Formula & Space group & Theory & Result \\
\hline
RuMoN2 & P3m1 & SevenNet-l3i5 (machine-learned potential) & cell volume (8 atoms) 84.31 Å³; volume per atom 10.54 Å³ \\
D019 Ti3Sn & P63/mmc & GGA-PBEsol & unit cell volume 138.5 Å³; number of atoms in the cell 8 \\
trigonal RbTlHg$_2$Sb$_2$ & P$\bar{3}$m1 & HSE & unit cell volume 208.2 Å³; number of formula units Z 1 \\
tetragonal BaGa$_3$Sn & I4mm & GGA-PBEsol & unit cell volume (Z = 2) 241.6 Å³ \\
CsKGa2Pb2 & P4mm & r²SCAN & cell volume V 212.1 Å³; number of formula units Z 1; volume per atom 35.35 Å³ \\
trigonal ZrSn$_2$Se$_6$ & P$\bar{3}$m1 & HSE06+D3(BJ) & cell volume 219.0 Å³; number of atoms in the cell 9; volume per atom 24.34 Å³ \\
orthorhombic MoSb$_2$ & Pnnm & GGA-PBEsol & unit cell volume 137.9 Å³; number of atoms in the cell 6 \\
rhombohedral ScCl$_3$ & R$\bar{3}$ & PET-OMATPES (a learned potential that was trained on r2SCAN), at its own relaxed structure and not DFT's & conventional cell volume (hexagonal axes, Z = 6) 662.2 Å³ \\